We ran r2SCAN, from the optical spectrum on (NH4)4NbW3O12 (I-4m2, no. 119) and found that its intraband plasma frequency is 4.55 eV.